Simulation summary

[PBEsol] C15 CaAl2 (space group Fd-3m): ΔE_f = -0.3 eV atom⁻¹ [observed: formation enthalpy -100 kJ/mol, or -0.346 eV/atom]
[r²SCAN+rVV10] CaPtN (space group P4/mmm): ΔE_f = -0.8 eV atom⁻¹
[r²SCAN+U+rVV10] WI2Br2 (space group Cmmm): ΔE_f = -0.3 eV atom⁻¹
[r²SCAN+rVV10] BiAlBr6 (space group R3): ΔE_f = -1.0 eV atom⁻¹
[r²SCAN] Heusler ScAu2Al: ΔE_f = -0.7 eV atom⁻¹
[MACE-MPA-0 (machine-learned potential)] Heusler TiRu2Al (space group Fm-3m): ΔE_f = -0.8 eV atom⁻¹
[PBE] O2N2H4S (space group Fdd2): ΔE_f = -0.5 eV atom⁻¹
[PBE] Ti2Ta (space group P-3m1): ΔE_f = 0.1 eV atom⁻¹